compound, symmetry, system, theory, remark, donor level (+/0) above E_v [eV], donor level (+/0) below E_c [eV]
In4O9Sc2, "P-3c1, No. 165", zirconium incorporated on the scandium sublattice, r2SCAN with HSE06 band edges, further charges may be stable, 3.99, 0.02